At the r2SCAN with HSE06 band edges level, Mn_Zn in Zn4B6O13 (space group I-43m) (in the growth that favours it most) shows a formation energy with Fermi level at valence band top (charge +3) of -1.98 eV, a formation energy with Fermi level at valence band top (charge +2) of -2.28 eV and a formation energy with Fermi level at valence band top (charge +1) of -1.72 eV.
At the r2SCAN with HSE06 band edges level, interstitial Y in SrY2O4 (space group Cmcm) (in the growth that favours it most) (remark: further charges may be stable) shows a formation energy with Fermi level at valence band top (charge +3) of -6.66 eV.